Computed values

r2SCAN shifted to the HSE06 gap gives Rb$_3$Ca(PO$_4$)$_2$ in C2/m, #12 a calculated blueshift of the absorption onset from the bandgap of 0.00 eV, a direct absorption onset at α = 10 μm⁻¹ of 0.76 eV, a coefficient of direct absorption for 589 nm light of 0.00 per μm and an ideal solar conversion efficiency of a 0.5 micron thick PV cell without phonon-assisted absorption of 15.8 %.
r2SCAN+U+rVV10 shifted to the HSE06 gap predicts that CrI$_2$ (chromous iodide) in C2/m, #12 has a calculated blueshift of the absorption onset from the bandgap of 0.12 eV, a direct absorption onset at α = 10 μm⁻¹ of 3.80 eV, a coefficient of direct absorption for 589 nm light of 0.00 per μm and an ideal solar conversion efficiency of a 0.5 micron thick PV cell without phonon-assisted absorption of 9.9 %.
r2SCAN+U shifted to the HSE06 gap gives RbCoTeO$_6$ in P312, #149 a calculated blueshift of the absorption onset from the bandgap of 0.00 eV, a direct absorption onset at α = 10 μm⁻¹ of 2.65 eV, a coefficient of direct absorption for 589 nm light of 0.00 per μm and an ideal solar conversion efficiency of a 0.5 micron thick PV cell without phonon-assisted absorption of 17.9 %.
r2SCAN shifted to the HSE06 gap predicts that SrCa$_3$Ge$_2$ in Pmc2$_1$, #26 has a calculated blueshift of the absorption onset from the bandgap of 0.16 eV, a direct absorption onset at α = 10 μm⁻¹ of 1.69 eV, a coefficient of direct absorption for 589 nm light of 50 per μm and an ideal solar conversion efficiency of a 0.5 micron thick PV cell without phonon-assisted absorption of 23.8 %.
r2SCAN+U shifted to the HSE06 gap gives Cr$_3$Ti$_3$Nb$_2$O$_{16}$ in P1, #1 a calculated blueshift of the absorption onset from the bandgap of 0.02 eV, a direct absorption onset at α = 10 μm⁻¹ of 4.32 eV, a coefficient of direct absorption for 589 nm light of 8.1 per μm and an ideal solar conversion efficiency of a 0.5 micron thick PV cell without phonon-assisted absorption of 21.8 %.
r2SCAN+U shifted to the HSE06 gap gives V$_3$O$_2$F$_6$ in P$\bar{1}$, #2 a calculated blueshift of the absorption onset from the bandgap of 0.10 eV, a direct absorption onset at α = 10 μm⁻¹ of 2.39 eV, a coefficient of direct absorption for 589 nm light of 0.00 per μm and an ideal solar conversion efficiency of a 0.5 micron thick PV cell without phonon-assisted absorption of 16.3 %.
r2SCAN+U shifted to the HSE06 gap predicts that NaBi$_2$FeO$_6$ in R3, #146 has a calculated blueshift of the absorption onset from the bandgap of 0.17 eV, a direct absorption onset at α = 10 μm⁻¹ of 2.40 eV, a coefficient of direct absorption for 589 nm light of 4.5 per μm and an ideal solar conversion efficiency of a 0.5 micron thick PV cell without phonon-assisted absorption of 24.2 %.
r2SCAN+rVV10 shifted to the HSE06 gap gives La$_2$PbAt$_2$ in P$\bar{3}$m1, #164 a calculated blueshift of the absorption onset from the bandgap of 0.25 eV, a direct absorption onset at α = 10 μm⁻¹ of 0.80 eV, a coefficient of direct absorption for 589 nm light of 19 per μm and an ideal solar conversion efficiency of a 0.5 micron thick PV cell without phonon-assisted absorption of 11.1 %.
r2SCAN+rVV10 shifted to the HSE06 gap predicts that Y2Se3 in P21/m has a calculated blueshift of the absorption onset from the bandgap of 0.44 eV, a direct absorption onset at α = 10 μm⁻¹ of 3.17 eV, a coefficient of direct absorption for 589 nm light of 0.00 per μm and an ideal solar conversion efficiency of a 0.5 micron thick PV cell without phonon-assisted absorption of 9.3 %.
r2SCAN shifted to the HSE06 gap gives Cd2P3I in C2/c a calculated blueshift of the absorption onset from the bandgap of 0.57 eV, a direct absorption onset at α = 10 μm⁻¹ of 2.60 eV, a coefficient of direct absorption for 589 nm light of 0.00 per μm and an ideal solar conversion efficiency of a 0.5 micron thick PV cell without phonon-assisted absorption of 11.1 %.
r2SCAN+rVV10 shifted to the HSE06 gap predicts that ZnInGaTe2S2 in P1 has a calculated blueshift of the absorption onset from the bandgap of 0.18 eV, a direct absorption onset at α = 10 μm⁻¹ of 2.83 eV, a coefficient of direct absorption for 589 nm light of 0.00 per μm and an ideal solar conversion efficiency of a 0.5 micron thick PV cell without phonon-assisted absorption of 16.3 %.
r2SCAN+U shifted to the HSE06 gap predicts that Ag2Ni2TeO6 in C2/m has a calculated blueshift of the absorption onset from the bandgap of 1.02 eV, a direct absorption onset at α = 10 μm⁻¹ of 4.18 eV, a coefficient of direct absorption for 589 nm light of 0.00 per μm and an ideal solar conversion efficiency of a 0.5 micron thick PV cell without phonon-assisted absorption of 4.8 %.